Computed values

PET-OMat-S (machine-learned potential) run on cubic Ga1 Ir1 Mg1 Ru1 (F4̄3m) finished: volume of the unit cell (16 atoms) = 231.1 Å³
r²SCAN run on tetragonal O1 Sc2 Sn2 Sr2 (I4/mmm) finished: unit cell volume = 353.6 Å³, number of atoms in the cell = 14, volume per atom = 25.26 Å³
r²SCAN run on orthorhombic Gd1 Te2 (Pbcm) finished: unit-cell volume (12 atoms) = 387.0 Å³, volume per atom = 32.25 Å³
r²SCAN run on BaAg6Au6 (Immm) finished: volume of the unit cell (26 atoms) = 514.5 Å³